Simulation summary

compound, space group, functional, onset of interband transitions [eV], solar-weighted absorptance of an optically thick sample [%], daylight transmittance of a 10 nm film [%], hyperbolic bandwidth [eV], interband ε2 averaged over 800–2500 nm
orthorhombic CaTaNb2O8, Cmmm, DFT (r2SCAN), 0.47, 80, 93, 0.00, 4.4